Simulation summary

compound  space group  theory  calculated energy band gap [eV]
Ga6AuCa  P4/mmm, No. 123  optB86b-vdW  0.00